DFT results

When ilmenite NaBiO3 in R-3 is calculated with rVV10, the conventional cell volume (hexagonal axes) is 445.2 Å³ and the number of formula units Z is 6. We ran r²SCAN+rVV10 on Sn5Sb2Te8 in P-3m1 and found that its conventional cell volume is 480.7 Å³, its number of atoms in the cell is 15 and its volume per atom is 32.05 Å³. When Fe4Co8In3Ga in Pm-3m is calculated with PET-OMat-S (machine-learned potential), the conventional cell volume is 206.5 Å³ and the number of atoms in the cell is 16. When ordered Mg0.4Cd0.6Te in R3m is calculated with HSE06 hybrid DFT, the conventional cell volume (hexagonal axes, 30 atoms) is 1041 Å³ and the volume per atom is 34.71 Å³. When the Ni-Sn-Bi compound Ni3Sn3Bi in Cm is calculated with DFT (PBE), the conventional cell volume is 268.4 Å³ and the number of atoms in the cell is 14. When TiGaAlGe (titanium gallium aluminum germanide) in P4/nmm is calculated with DFT-LDA, the conventional cell volume (Z = 2) is 118.9 Å³ and the volume per atom is 14.86 Å³. When Cu5V2O9 (copper vanadium oxide) in P-6m2 is calculated with r²SCAN+U, the conventional cell volume (Z = 1) is 291.7 Å³. When LaRuSi3 (lanthanum ruthenium silicide) in I4mm is calculated with DFT-LDA, the conventional cell volume (10 atoms) is 175.1 Å³. We ran DFT (PBEsol) on the Nb-Cr-Ir-Rh compound Nb4Cr2IrRh in P4/mmm and found that its conventional cell volume is 120.0 Å³ and its number of atoms in the cell is 8. We ran optB88-vdW on sudovikovite (PtSe2) and found that its conventional cell volume is 65.08 Å³, its number of formula units Z is 1 and its volume per atom is 21.69 Å³. When the Cu-Zr compound CuZr2 in C2/m is calculated with DFT (PBEsol), the conventional cell volume (Z = 4) is 225.6 Å³. We ran optB86b-vdW on Li4PdSe2S in C2/m and found that its conventional cell volume is 279.5 Å³, its number of atoms in the cell is 16 and its volume per atom is 17.47 Å³. We ran r2SCAN meta-GGA on the Sr-Cu-In compound Sr3Cu2In4 in C2/m and found that its conventional cell volume (18 atoms) is 490.0 Å³ and its volume per atom is 27.22 Å³. We ran B3LYP on YTlSeTe in P-6m2 and found that its conventional cell volume (Z = 2) is 271.2 Å³. We ran HSE06 hybrid DFT on HfTaCoNi in Amm2 and found that its conventional cell volume (8 atoms) is 119.4 Å³. We ran r2SCAN meta-GGA on Cu2MgSn3S8 (copper magnesium tin sulfide) in R-3m and found that its conventional cell volume (hexagonal axes) is 853.0 Å³ and its number of atoms in the cell is 42.